Computed values

At the r2SCAN+U and HSE06 level, TiCrSbO$_{6}$ (#102) shows a maximum longitudinal piezoelectric coefficient e$_{33}$* of 0.54 C/m², a maximum longitudinal piezoelectric coefficient d$_{33}$* of 1.9 pC/N, a max. shear d coefficient of 4.1 pC/N, an abs(d$_{h}$) of 1.6 pC/N, an effective g$_{33}$ along the optimum direction of 11.6 mV m/N and a maximum thickness-mode electromechanical coupling coefficient k_t² of 0.5 %.